Sn3GeAsS2Cl in No. 6 / rev-vdW-DF2 / volume of the unit cell (8 atoms): 200.6 Å³ / volume per atom: 25.07 Å³
Ti6Ga2P in P-62m / PET-OMat-S (machine-learned potential) / unit cell volume (9 atoms): 144.6 Å³ / volume per atom: 16.07 Å³
Hf4W in I4/m / HSEsol / unit cell volume (10 atoms): 207.9 Å³ / volume per atom: 20.79 Å³
Zr3RuAl3Sn2 in No. 189 / PBEsol / unit-cell volume: 171.7 Å³ / number of atoms in the cell: 9 / volume per atom: 19.07 Å³
Ru4GeSi3 in No. 146 / PBEsol / unit cell volume (hexagonal axes): 316.7 Å³ / number of formula units Z: 3 / volume per atom: 13.19 Å³
ScGeS3 in R-3 / LDA / unit cell volume (hexagonal axes): 611.7 Å³ / number of formula units Z: 6
Cd3WN4 in No. 121 / PBEsol / volume of the unit cell: 239.8 Å³ / number of formula units Z: 2
In2SnSTe2 in No. 156 / r2SCAN / unit-cell volume (Z = 1): 172.2 Å³
SrMgSn in No. 62 / r2SCAN / volume of the unit cell (12 atoms): 355.4 Å³
ZrRuFeSn in No. 216 / PBEsol / cell volume (Z = 4): 249.3 Å³ / volume per atom: 15.58 Å³
InTe in No. 160 / LDA / volume of the unit cell (hexagonal axes): 397.9 Å³ / number of atoms in the cell: 12 / volume per atom: 33.16 Å³
Zr5HTe4 in I4/m / optB86b-vdW / conventional cell volume: 446.8 Å³ / number of atoms in the cell: 20 / volume per atom: 22.34 Å³
Mg3SnSTe3 in Cm / r2SCAN / unit cell volume (Z = 2): 413.7 Å³
LiSrAl3N4 in No. 2 / r2SCAN / unit cell volume: 413.3 Å³ / number of atoms in the cell: 36
EuCN2 in No. 58 / r2SCAN+rVV10 / cell volume (Z = 2): 123.6 Å³
Ra2FeNbO6 in P63mc / r2SCAN / volume of the unit cell (20 atoms): 295.2 Å³
La2NiFeO6 in No. 12 / r2SCAN / volume of the unit cell (20 atoms): 233.6 Å³ / volume per atom: 11.68 Å³
CoIn2 in No. 140 / PBEsol / unit cell volume: 219.1 Å³ / number of atoms in the cell: 12
La2PdCu in No. 225 / BEEF-vdW / unit cell volume (16 atoms): 406.1 Å³
SrS2 in No. 15 / HSE06 / volume of the unit cell: 308.3 Å³ / number of formula units Z: 4
BaLaMg4 in No. 216 / r2SCAN / unit cell volume (Z = 4): 742.3 Å³
Lu3SbN in I41/amd / r2SCAN / cell volume V: 859.6 Å³ / number of formula units Z: 8
AgPN2 in No. 122 / BLYP / unit cell volume: 186.3 Å³ / number of atoms in the cell: 16 / volume per atom: 11.64 Å³
Fe5Te4 in No. 99 / r2SCAN / unit cell volume (9 atoms): 205.6 Å³